Calculated properties

Within HSE, hexagonal ZrNi2Hg3 (space group #191) is found to have a volume of the conventional unit cell of 110.2 Å³ and a number of formula units Z of 1.
orthorhombic NiCr2O4 (space group #74) was studied in r2SCAN+U, where its unit cell volume (Z = 4) equals 289.0 Å³ and its volume per atom equals 10.32 Å³.